DFT results

crystal	theory	result
Pm-3m TiIr3(110) on P-3m1 Ge2Sb2Te5(0001)	r2SCAN+rVV10	shortest film–substrate distance 2.64 Å; interface dipole Δ 0.58 eV
PtSe₂(0001) [P-3m1] grown on GeTe(111) [Fm-3m]	r2SCAN+rVV10	shortest film–substrate distance 2.88 Å; interface dipole Δ 0.403 eV
SrAg₅(0001) [P6/mmm] grown on GeO₂(10-10) [P3₁21]	r2SCAN+rVV10	shortest film–substrate distance 2.30 Å; interface dipole Δ -2.09 eV
P6222 NbSi2(0001) on P21 AsS2(100)	r2SCAN+rVV10	shortest film–substrate distance 2.19 Å; interface dipole Δ -0.58 eV
YSi₂(103) [I4₁/amd] grown on MoTe₂(0001) [P6₃/mmc]	r2SCAN+rVV10	shortest film–substrate distance 3.01 Å; interface dipole Δ 0.07 eV
P-62m TaN(11-20) on Im-3m Na(100)	r2SCAN+rVV10	shortest film–substrate distance 2.37 Å
Mo₂N(001) [I4₁/amd] grown on SrTiO₃(100) [Pm-3m]	r2SCAN+rVV10	shortest film–substrate distance 2.04 Å; interface dipole Δ -0.336 eV
TaS₂(0001) [P6₃/mmc] grown on CuPN₂(100) [I-42d]	r2SCAN+rVV10	shortest film–substrate distance 2.17 Å; interface dipole Δ 1.01 eV
Al(100) [Fm-3m] grown on Ag₃PO₄(100) [P-43n], fit 4	r2SCAN+rVV10	shortest film–substrate distance 1.80 Å; interface dipole Δ -0.816 eV
P63/mmc C(0001) on P21/c XeF3(10-1)	r2SCAN+rVV10	shortest film–substrate distance 2.89 Å; interface dipole Δ -0.947 eV
PdSb₂(100) [Pa-3] grown on TaN(11-20) [P-62m]	r2SCAN+rVV10	shortest film–substrate distance 2.10 Å
TiN(100) [Fm-3m] grown on Zn₂V₂O₇(021) [C2/m]	r2SCAN+rVV10	shortest film–substrate distance 1.88 Å; interface dipole Δ -2.72 eV
Pm-3m LaPb3(100) on Fm-3m AgCl(100)	r2SCAN+rVV10	shortest film–substrate distance 2.79 Å; interface dipole Δ -0.87 eV
ZrAl₃(001) [I4/mmm] grown on BaSnO₃(100) [Pm-3m]	r2SCAN+rVV10	shortest film–substrate distance 1.92 Å; interface dipole Δ 1.28 eV
Fm-3m NbC(100) on Fm-3m Li2O(111)	r2SCAN+rVV10	shortest film–substrate distance 2.10 Å; interface dipole Δ 1.65 eV
MoP₂(111) [Cmc2₁] grown on YOF(0001) [R-3m]	r2SCAN+rVV10	shortest film–substrate distance 2.21 Å; interface dipole Δ 0.85 eV